DFT results

Crystal  Space group  Method  Electronic heat capacity coefficient γ [mJ/(mol K²)]
MoO6RhSr2  #148  PBEsol+DMFT  37.78